monoclinic TbO(OH), (100) facet, terminated by H over 2 O
functional: r²SCAN
shift of the outer H atoms toward the vacuum, relative to the slab midplane: -0.04 Å

La2Cu2In (P4/mbm), (110) surface, ending in half a plane of In over La
functional: r²SCAN
shift of the outer In atoms toward the vacuum, relative to the slab midplane: -0.33 Å

Zr6PtSb2(10-10) surface (P-62m), terminated by Zr over Sb
functional: r²SCAN
shift of the outer Zr atoms toward the vacuum, relative to the slab midplane: -0.34 Å

rhombohedral Cr2Se3(0001) surface, terminated by a half-occupied layer of Cr over 3 Se
functional: r²SCAN
shift of the outer Cr atoms toward the vacuum, relative to the slab midplane: -0.32 Å